Computed values

When beta-NaFeO2-type lithium indium disulfide is calculated with r2SCAN meta-GGA, the elastic constant (C44) is 16.7 GPa, the elastic constant (C55) is 14.9 GPa and the elastic constant (C66) is 18.0 GPa.
When tetragonal Sr2Ag2TeSF2 (#99) is calculated with r2SCAN meta-GGA, the static permittivity is 15.8.